Simulation summary

Task: estimate the r²SCAN shifted to the HSE06 gap result for Fr1 I1 O6 Pd1 (space group P312, no. 149).
Answer: refractive index extrapolated to infinite wavelength 2.03, high-frequency dielectric constant 4.13, 589 nm refractive index 2.13, zero-frequency electronic birefringence Δn(0) 0.222, double refraction for 589 nm light 0.281 and Abbe number (ν<sub>d</sub>) 13

Task: estimate the r²SCAN shifted to the HSE06 gap result for Sr2PdTiO6 (space group Fm-3m).
Answer: refractive index extrapolated to infinite wavelength 2.47, high-frequency dielectric constant 6.09, 589 nm refractive index 2.67, direct absorption onset at α = 1 μm⁻¹ 2.55 eV, calculated onset–gap separation (E<sub>onset</sub> − E<sub>gap</sub>) 0.15 eV and direct absorption onset at α = 10 μm⁻¹ 3.17 eV

Q: What does r²SCAN+rVV10 shifted to the HSE06 gap give for As1 Cs2 Cu1 (space group Cmcm, no. 63)?
A: The refractive index extrapolated to infinite wavelength is 2.53, the high-frequency dielectric constant is 6.40, the 589 nm refractive index is 3.10, the zero-frequency electronic birefringence Δn(0) is 0.278, the double refraction for 589 nm light is 0.735 and the direct absorption onset at α = 1 μm⁻¹ is 1.91 eV.

Q: What does r²SCAN shifted to the HSE06 gap give for Sr3W2O9 (space group R-3c)?
A: The refractive index extrapolated to infinite wavelength is 2.03, the high-frequency dielectric constant is 4.12, the 589 nm refractive index is 2.07, the zero-frequency electronic birefringence Δn(0) is 0.111, the double refraction for 589 nm light is 0.121 and the Abbe number (ν<sub>d</sub>) is 33.

Task: estimate the r²SCAN+rVV10 shifted to the HSE06 gap result for C<sub>12</sub>H<sub>14</sub>ClN<sub>5</sub>O<sub>4</sub> (space group P-1, no. 2).
Answer: refractive index extrapolated to infinite wavelength 1.74, high-frequency dielectric constant 3.03, 589 nm refractive index 1.78, zero-frequency electronic birefringence Δn(0) 0.337, double refraction for 589 nm light 0.389 and Abbe number (ν<sub>d</sub>) 23

Q: What does r²SCAN+rVV10 shifted to the HSE06 gap give for Cl6 In2 K3 Tl1 (space group C2/m, no. 12)?
A: The refractive index extrapolated to infinite wavelength is 1.85, the high-frequency dielectric constant is 3.43, the 589 nm refractive index is 1.91, the zero-frequency electronic birefringence Δn(0) is 0.008, the double refraction for 589 nm light is 0.006 and the Abbe number (ν<sub>d</sub>) is 19.

Q: What does r²SCAN shifted to the HSE06 gap give for K3 Mn1 S6 Sc2 (space group C2/m, no. 12)?
A: The refractive index extrapolated to infinite wavelength is 2.38, the high-frequency dielectric constant is 5.66, the 589 nm refractive index is 2.67, the zero-frequency electronic birefringence Δn(0) is 0.349, the double refraction for 589 nm light is 0.702 and the direct absorption onset at α = 1 μm⁻¹ is 1.43 eV.

Q: What does r²SCAN shifted to the HSE06 gap + spin-orbit coupling give for Cl2 N2 Pb1 (space group C2/m, no. 12)?
A: The refractive index extrapolated to infinite wavelength is 1.83, the high-frequency dielectric constant is 3.34, the 589 nm refractive index is 1.89, the zero-frequency electronic birefringence Δn(0) is 0.119, the double refraction for 589 nm light is 0.132 and the Abbe number (ν<sub>d</sub>) is 19.